Calculated properties

Formula; Space group; System; Functional; Remark; Result
h-BN; -; P_{i}; r²SCAN+rVV10 with HSE06 band edges; -; "(+1/+2) CTL above the VBM 0.27 eV; (+1/+2) CTL below the CBM 5.25 eV; (0/+1) CTL above the VBM 1.89 eV; (0/+1) CTL below the CBM 3.62 eV; (-1/0) CTL above the VBM 2.87 eV; (-1/0) CTL below the CBM 2.65 eV"
Sb3 Te1 Y4; Pm-3m; -; r²SCAN+rVV10; -; calculated E_gap with SO coupling 0.00 eV
Ag3 Al4 Au1 La2; P-4m2; -; r²SCAN; -; "average QTAIM charge of La 1.54 e; average QTAIM charge of Ag -1.79 e; average QTAIM charge of Au -1.98 e; average QTAIM charge of Al 1.06 e"
Co1 Pd2; Immm; +0.75% biaxial strain in the (001) plane; SevenNet-0 (machine-learned potential); -; "energy relative to the unstrained structure 1.151 meV/atom; average of the two in-plane principal stresses (tension taken as positive) 1.712 GPa"
MgCdTe2; I-42d; Te vacancy; r²SCAN+rVV10 with HSE06 band edges; further charges may be stable; "zero-phonon line (ZPL) for hole capture at q = +1 1.55 eV; average phonon energy for hole capture in charge state +1 10 meV; classical activation barrier to radiationless hole capture at a centre of charge +1 0.06 eV"
O10 P2 Sn5; P-1; -; r²SCAN; -; "ion-clamped dielectric constant 3.91; vibrational part of the static dielectric constant 6.10; index of refraction (n) 1.98; birefringence 0.081; reflectance in the transparent region below the gap 0.108; electronic polarisability 35.0 Å³ per formula unit"
Gd4 K2 Na2 Nb2 O13; C2/c; -; r²SCAN; -; "nearest-neighbour Nb–O distance 1.84 Å; nearest-neighbour Na–O distance 2.26 Å; nearest-neighbour Gd–O distance 2.32 Å; nearest-neighbour K–O distance 2.79 Å"
La4 Na2 O1 S11 Ta2; P1; at 4.5 GPa; r²SCAN; -; "lowest optical phonon frequency at Γ (imaginary shown as negative) 45.84 cm-1; relative permittivity ε_r (electronic contribution, averaged over directions) 7.376; n_∞ (orientational average) 2.716"